Simulation summary

crystal, symmetry, case, method, r²SCAN adsorption energy E_ads of molecularly adsorbed NH₃ [eV]
MgHfBi2, P-3m1, (10-11) surface, r²SCAN, -0.95